DFT (r2SCAN) run on Mn3Co4Ge (P4/mmm, tetragonal) finished: volume per atom = 11 Å³/atom
r2SCAN+rVV10 run on TlPbNpCl6 (P-31c) finished: volume per atom = 33 Å³/atom